When Vac_Sc^× in orthorhombic Sc2SiSe (space group Cmcm, orthorhombic) (Wyckoff position 4c at (0, 0.33, 0.25), Sc-rich limit) is calculated with r2SCAN, the defect formation enthalpy ΔH_f is 1.8 eV. When Vac_As^× in rhombohedral ordered ScP0.5As0.5 (space group R-3m, rhombohedral) (28-atom simulation cell, with respect to the elemental phases) is calculated with HSE06 (remark: doubtful: it includes the strain energy of another functional's geometry), the defect formation enthalpy ΔH_f is 3.1 eV. We ran BEEF-vdW on O_i^× in cubic Cr3W (space group Fm-3m, cubic) (tungsten-rich, 32 atoms/cell) (remark: doubtful: it includes the strain energy of another functional's geometry) and found that its defect formation enthalpy ΔH_f is -0.1 eV. We ran r²SCAN+rVV10 on Vac_C^× (2-fold site) in tetragonal lead squarate (space group I41/amd, tetragonal) (36-atom simulation cell, with respect to the elemental phases) and found that its defect formation enthalpy ΔH_f is 1.6 eV. We ran r²SCAN+U on Va_O^× in α-VO4Te (space group P21/c, monoclinic) (lattice site 4e, (x, y, z) = (0.24, 0.55, 0.51), at the O-rich chemical potential) and found that its defect formation enthalpy ΔH_f is 3.3 eV. When a neutral La vacancy in Ba4La2Cu6O13 (space group Fmmm) (La-rich) is calculated with r2SCAN, the defect formation enthalpy ΔH_f is 11.3 eV. When Vac_Sn^× (site 1 of 3) in hexagonal Rh6BSn4 (space group P63/mmc, hexagonal) (44-atom simulation cell, with respect to the elemental phases) is calculated with HSE06 (remark: doubtful: it includes the strain energy of another functional's geometry), the defect formation enthalpy ΔH_f is 4.1 eV. We ran r²SCAN+rVV10 on Vac_Cl^× in cubic AgTlCs2Cl6 (Cl-rich conditions) and found that its defect formation enthalpy ΔH_f is 1.7 eV. When As_In^× in orthorhombic ordered In0.25Al0.75As (space group I212121, orthorhombic) (32-atom simulation cell, with respect to the elemental phases) is calculated with OFR2 (remark: doubtful: it includes the strain energy of another functional's geometry), the defect formation enthalpy ΔH_f is 1.9 eV. When Vac_N^× (next to 4 B) in tetragonal AlBN2 (space group P-4m2, tetragonal) (32-atom simulation cell, with respect to the elemental phases) is calculated with PBEsol, the defect formation enthalpy ΔH_f is 6.1 eV. When Vac_Sn^× in tetragonal ordered Sn0.25Ge0.25Si0.5O2 (space group P-4, tetragonal) (48-atom simulation cell, with respect to the elemental phases) is calculated with HSE06 (remark: doubtful: it includes the strain energy of another functional's geometry), the defect formation enthalpy ΔH_f is 9.3 eV. We ran r²SCAN+U on Vac_Mn^× in tetragonal Mn2CaF6 (space group P42/mnm, tetragonal) (Mn-rich conditions) and found that its defect formation enthalpy ΔH_f is 5.5 eV. We ran LDA on a neutral O interstitial in ScZr2InN (space group P4/mmm) (30-atom cell, from the pure elements) (remark: doubtful: it includes the strain energy of another functional's geometry) and found that its defect formation enthalpy ΔH_f is -4.7 eV. When H_i^× in trigonal PbLaCsF6 (space group P3, trigonal) (27-atom simulation cell, with respect to the elemental phases) is calculated with r2SCAN, the defect formation enthalpy ΔH_f is 2.2 eV. We ran r²SCAN+rVV10 on Vac_As^× in monoclinic Ba5Sb5As2 (space group C2/m, monoclinic) (As-rich conditions) and found that its defect formation enthalpy ΔH_f is 0.2 eV. When Vac_B^× in hexagonal magnesium boron nitride (space group P63/mmc, hexagonal) (B-rich conditions) is calculated with r2SCAN, the defect formation enthalpy ΔH_f is 5.9 eV. When Vac_Mn^× in Ruddlesden-Popper MnSr2O4 (Mn-rich conditions) is calculated with r²SCAN+U, the defect formation enthalpy ΔH_f is 9.5 eV. We ran r2SCAN on a neutral Te-on-Se antisite in Zn4SeTe3 (space group P-43m) (32-atom cell, from the pure elements) and found that its defect formation enthalpy ΔH_f is 0.4 eV. When Pt_Y^× in tetragonal AlPt3Y2Si4 (space group P-4m2, tetragonal) (30-atom simulation cell, with respect to the elemental phases) is calculated with PET-OMat-S (machine-learned potential), the defect formation enthalpy ΔH_f is 3.1 eV. When a neutral Mn-on-Ti antisite (next to 12 Mn and 4 Ti) in TiMn3 (space group P3m1) (36-atom cell, Mn-rich) is calculated with PET-OMat-S (machine-learned potential), the defect formation enthalpy ΔH_f is 0.0 eV. When Vac_S^× (next to 3 Cd and 1 Zn) in trigonal Zn5CdS2Se4 (space group P3m1, trigonal) (36-atom simulation cell, with respect to the elemental phases) is calculated with PBEsol, the defect formation enthalpy ΔH_f is 2.5 eV. We ran PBEsol on Vac_Ca^× in rhombohedral CrCaF6 (space group R-3, rhombohedral) (32-atom simulation cell, with respect to the elemental phases) and found that its defect formation enthalpy ΔH_f is 9.5 eV. When a neutral O vacancy in RbGeO6I (space group P312) (27-atom cell, from the pure elements) is calculated with MACE-MPA-0 (machine-learned potential), the defect formation enthalpy ΔH_f is 1.4 eV. When Vac_Hf^× in tetragonal Ir3FeHf4 (space group I4/mmm, tetragonal) (Hf-rich conditions) is calculated with r2SCAN (remark: ends as Ir on Hf's site beside a vacancy of Ir), the defect formation enthalpy ΔH_f is 2.4 eV. We ran HSE06 on Vac_Hf^× in monoclinic HfPbK2Se4 (space group P2/m, monoclinic) (32-atom simulation cell, with respect to the elemental phases) (remark: doubtful: it includes the strain energy of another functional's geometry) and found that its defect formation enthalpy ΔH_f is 7.1 eV. When a neutral Si-on-Co antisite in YCoSi (space group P4/nmm) (24-atom cell, from the pure elements) is calculated with LDA (remark: doubtful: it includes the strain energy of another functional's geometry), the defect formation enthalpy ΔH_f is 1.0 eV. We ran r2SCAN on Ni_Si^× in tetragonal Al4NiY2Si2 (space group I4/mmm, tetragonal) (36-atom simulation cell, with respect to the elemental phases) (remark: doubtful) and found that its defect formation enthalpy ΔH_f is 0.1 eV. We ran PBEsol on a neutral Pt-on-Hf antisite in HfPt5Al (space group P4/mmm) (28-atom cell, from the pure elements) and found that its defect formation enthalpy ΔH_f is 5.3 eV. We ran PBEsol on Vac_Pt^× in trigonal PtCaP (space group P-3m1, trigonal) (54-atom simulation cell, with respect to the elemental phases) (remark: doubtful) and found that its defect formation enthalpy ΔH_f is 1.8 eV. When Vac_Br^× (site 2 of 2) in orthorhombic AuRb4Br3 (space group Cmmm, orthorhombic) (32-atom simulation cell, with respect to the elemental phases) is calculated with HSE06 (remark: doubtful: it includes the strain energy of another functional's geometry), the defect formation enthalpy ΔH_f is 4.2 eV. We ran r2SCAN on Vac_Si^× in monoclinic TiGeSi (space group C2/c, monoclinic) (Si-rich conditions) (remark: ends as Ge on Si's site beside a vacancy of Ge) and found that its defect formation enthalpy ΔH_f is 1.8 eV. We ran SevenNet-0 (machine-learned potential) on Au_Sc^× (14-fold site) in tetragonal Au2Sc3Mg (space group P4/mmm, tetragonal) (54-atom simulation cell, with respect to the elemental phases) and found that its defect formation enthalpy ΔH_f is 0.1 eV.